r2SCAN predicts that a largely disordered BeHf gate electrode on amorphous ZrO$_{2}$ (remark: a learned potential made the glass) has an electrode work function (WF) after interface cleavage of 3.700 eV and a rigid work of separation of 4.646 J/m2.